Calculated properties

Task: estimate the DFT-r2SCAN result for KSbSe6Zr2 (P-31m, No. 162).
Answer: volume of the unit cell (Z = 1) 321.4 Å³

Task: estimate the DFT (LDA) result for GeIn4O14Si2Sn (Cm, No. 8).
Answer: volume of the unit cell (44 atoms) 547.6 Å³